Computed values

Formula  Symmetry  System  Method  Remark  Result
IrSrBaO4  I4mm  -  r²SCAN  -  total magnetic moment per atom 0.1 Bohr magnetons per atom
Ba2BiAlS5  Cmc21  -  r2SCAN+rVV10 shifted to the HSE06 gap  -  refractive index at 589 nm for light polarized along a 2.69; refractive index n_b at 589 nm 2.59; refractive index n_c at 589 nm 2.59
Sn2YBa3O9  P-3m1  -  r²SCAN  -  magnetic ordering temperature in the mean-field approximation 89 K; Curie-Weiss temperature θ_CW 88 K; magnon bandwidth 601 meV
C4H6EuN3O7  P3221  -  r2SCAN+rVV10  -  absolute difference between majority- and minority-spin VBM energies 0.04 eV; onset of opposite-spin states above the bottom of the conduction band 0.10 eV
L12 NiPt3  Pm-3m  dilute Sn solute  r²SCAN  it replaces Ni; with a chemical potential of -0.31 eV for the replaced atom  solution enthalpy referenced to the pure solute element -0.98 eV
orthorhombic SrPbO3  Pnma  -  r²SCAN  -  stiffness coefficient c11 201 GPa; stiffness coefficient c12 79.9 GPa; stiffness coefficient c13 97.3 GPa; stiffness coefficient c22 203 GPa; stiffness coefficient c23 85.1 GPa; stiffness coefficient c33 188 GPa
MgCoSnO4  Imma  -  r2SCAN+U  -  average atomic basin volume of magnesium from Bader analysis 5.5 Å3; average atomic basin volume of cobalt from Bader analysis 9.2 Å3; average atomic basin volume of tin from Bader analysis 9.7 Å3; average atomic basin volume of oxygen from Bader analysis 14.3 Å3
monoclinic TaBiBa2O6  -  K-for-Ba substitution (K_Ba), in the growth that favours it most  r2SCAN with HSE06 band edges  The perfect crystal gains by a distortion that a defect or a carrier set off in another calculation, so it is probably unstable at 0 K, and these numbers are for the undistorted form  defect formation energy at mid-gap -0.88 eV
Mn2WO5  P-1  -  r2SCAN+U  -  maximum local moment m_max 4.13 Bohr magnetons; spontaneous magnetization 0.00 T; magnetic energy difference ΔE = E_other − E_FM (lowest-energy other order) -13.5 meV per magnetic atom
NbMoS4  R3m  +3% shear strain between [11-20] and [1-100]  HISS  -  calculated energy gap 0.0 eV
AlMn5  Cmmm  no spin  r²SCAN  -  volume 11 Å^3/atom
Al9CuSc2  P4/mmm  -  r²SCAN  -  electron occupation of the 3d subshell per scandium atom 2.2; mean energy of the filled scandium 3d states measured from the Fermi level -2.16 eV; electron occupation of the 3d subshell per copper atom 9.7; mean energy of the filled copper 3d states measured from the Fermi level -4.04 eV; electron occupation of the 3p subshell per aluminum atom 2.2; mean energy of the filled aluminum 3p states measured from the Fermi level -4.06 eV
InTb3S6  Pnnm  -  r²SCAN  -  electron density-of-states effective mass 0.66 mₑ; N_c at room temperature 1.3e+19 cm⁻³; E_CB2 − E_CB1 0.00 eV; hole effective mass 1.4 mₑ; valence-band density-of-states effective mass 1.6 mₑ; effective density of states in the valence band at room temperature 5.2e+19 cm⁻³
La2Se2S  Ibam  -  r2SCAN+rVV10 shifted to the HSE06 gap  -  refractive index at 589 nm for light polarized along a 2.77; refractive index n_b at 589 nm 2.83; refractive index n_c at 589 nm 2.80
Ba2PCl(10-14) on an Ag2O(100) substrate  -  -  r2SCAN+rVV10 with HSE06 band edges  -  valence band offset E_v(Ba2PCl) − E_v(Ag2O) 0.55 eV; conduction band offset E_c(Ba2PCl) − E_c(Ag2O) 1.33 eV
Al4PtThGe2  R-3m  -  r²SCAN  -  free-carrier plasma frequency 3.73 eV; v_F,rms 6.13 ×10⁵ m/s; electrical resistivity times electron MFP 22.6 ×10⁻¹⁶ Ω m²; smallest principal plasma frequency 2.11 eV; ω_p,max 4.32 eV; ρ_0λ along the best axis 17.0 ×10⁻¹⁶ Ω m²
a-(ZrO2)0.659(Y2O3)0.117(TiO2)0.223  -  -  r2SCAN+rVV10  a learned potential made the glass; this method failed its lab check; its conductivities tend to be low  thermal conductivity (Allen-Feldman, 300 K) 1.05 W/(m K); thermal diffusivity coefficient at room temperature 0.411 mm²/s
ScCuBaSe3  Cmcm  at 300 K  r²SCAN  -  50% thermal conductivity accumulation frequency at 100 nm grain size 56 1/cm; 90% thermal conductivity accumulation frequency at 100 nm grain size 155 1/cm
NbPS  Immm  (001) surface, top layer S, then Nb  r²SCAN  -  vacuum work function 6.1 eV
Eu2HI2F  P-4m2  -  r2SCAN+rVV10  -  Eu–F nearest-neighbor distance 2.47 Å; Eu–H nearest-neighbor distance 2.47 Å; Eu–I nearest-neighbor distance 3.34 Å
BaLaAu2  Pmn21  -  r²SCAN  -  density of states at the Fermi energy 0.84 per eV per atom
VMn2Tl3F9  P-3m1  -  r2SCAN+U  -  average atomic basin volume of thallium from Bader analysis 25.5 Å3; average atomic basin volume of manganese from Bader analysis 9.6 Å3; average atomic basin volume of vanadium from Bader analysis 10.1 Å3; average atomic basin volume of fluorine from Bader analysis 13.4 Å3
Cr2Ge2O7  C2/m  -  HSE  -  largest magnitude of the magnetisation integrated over one Cr-centred atomic sphere 2.49 Bohr magnetons
Cr3AlMn2Se8  R-3m  -  r²SCAN  -  stiffness coefficient c11 120 GPa; stiffness coefficient c12 55.2 GPa; stiffness coefficient c13 47.5 GPa; stiffness coefficient c33 126 GPa; stiffness coefficient c44 27.4 GPa; stiffness coefficient c14 8.4 GPa